{"compound": "Nb10SnPb", "space_group": "C2/m", "system": "-2.25% uniaxial strain along [100]", "method": "PBEsol+DMFT", "coefficient of the T-linear term in the electronic heat capacity [mJ/(mol K²)]": 27.64}
{"compound": "ordered Ta0.5Nb0.5As", "space_group": "Pc", "method": "PBEsol+DMFT", "coefficient of the T-linear term in the electronic heat capacity [mJ/(mol K²)]": 0.184}
{"compound": "TaRhAuZn", "space_group": "I-4m2", "method": "PBEsol+DMFT", "coefficient of the T-linear term in the electronic heat capacity [mJ/(mol K²)]": 10.052}
{"compound": "TaRu", "space_group": "P4/mmm", "system": "-0.75% strain applied along the [001] axis", "method": "PBEsol+DMFT", "coefficient of the T-linear term in the electronic heat capacity [mJ/(mol K²)]": 4.992}
{"compound": "SrNi2Si2N", "space_group": "I4/mmm", "system": "+2% uniaxial strain along [100]", "method": "PBEsol+DMFT", "coefficient of the T-linear term in the electronic heat capacity [mJ/(mol K²)]": 5.514}
{"compound": "NbRu3B", "space_group": "Pm-3m", "method": "PBEsol+DMFT", "coefficient of the T-linear term in the electronic heat capacity [mJ/(mol K²)]": 4.175}
{"compound": "TiS", "space_group": "P-6m2", "method": "PBEsol+DMFT", "coefficient of the T-linear term in the electronic heat capacity [mJ/(mol K²)]": 0.802}
{"compound": "Hf3NbRh12", "space_group": "Im-3m", "system": "at 8 GPa", "method": "PBEsol+DMFT", "coefficient of the T-linear term in the electronic heat capacity [mJ/(mol K²)]": 27.68}